First-principles data

When Hg1 In1 Sb1 (space group C2/m, monoclinic) is calculated with MN12-SX, the density of states within about 0.2 eV of the Fermi level is 0.302 states/eV per atom.
We ran PBEsol on YInSSe (space group R3m) and found that its elastic constant C13 is 23.96 GPa, its elastic constant C33 is 66.74 GPa, its elastic constant C44 is 15.43 GPa, its Poisson's ratio (Hill average) is 0.284, its longitudinal speed of sound in a polycrystal is 3.579 km/s and its transverse speed of sound in a polycrystal is 1.966 km/s.
When B1 S3 Zr4 (space group Cmmm, orthorhombic) is calculated with r2SCAN, the shear modulus is 70.7 GPa, the Young's modulus is 180 GPa, the Poisson ratio is 0.27, the density is 5.61 g/cm³, the hydrostatic bulk modulus is 130 GPa and the universal anisotropy index is 1.1.
When Cr3 Mg2 S8 Ti1 (space group R3̄m, rhombohedral) is calculated with r2SCAN, the site moments (Cr) is 2.83 μB and the site moments (Ti) is 0.76 μB.
When Ca2MnPt2 (space group Immm) is calculated with r2SCAN, the shear modulus is 37 GPa and the Young's modulus is 95 GPa.
We ran r²SCAN+rVV10 on amorphous hafnium tantalum oxide (Ta/(Hf+Ta) = 0.18) (remark: a learned potential made the glass; this method failed its lab check; its conductivities tend to be low) and found that its Allen-Feldman thermal conductivity (100 K) is 0.395 W/(m K), its Allen-Feldman thermal conductivity (150 K) is 0.546 W/(m K), its Allen-Feldman thermal conductivity (200 K) is 0.664 W/(m K), its Allen-Feldman thermal conductivity (250 K) is 0.751 W/(m K), its Allen-Feldman thermal conductivity (400 K) is 0.896 W/(m K) and its Allen-Feldman thermal conductivity (500 K) is 0.942 W/(m K).
We ran r²SCAN+rVV10 on Ce3 Cs4 La1 S8 (space group R3̄m, rhombohedral) and found that its electrons per atom (filled shells, Cs 5p) is 6.0, its band centre from the valence band top (filled shells, Cs 5p) is -9.60 eV, its electrons per atom (filled shells, La 5d) is 1.7, its electrons per atom (filled shells, La 4f) is 0.2, its band centre from the valence band top (filled shells, La 4f) is -2.48 eV and its electrons per atom (filled shells, Ce 5d) is 1.7.
We ran LDA on ordered Sc₀.₅In₀.₅N (space group P2/m, monoclinic) (remark: doubtful) and found that its hole mass (harmonic mean over directions) is 0.612 m_e.